Simulation summary

rhombohedral strontium bismuth tin oxide (SrBi2SnO6) (R3, No. 146) was studied in LAK, where its electron effective mass equals 1.06 electron masses.
Within SCAN, trigonal Sr2H2O2ClBr (P3m1, No. 156) is found to have an electron effective mass of 0.39 electron masses.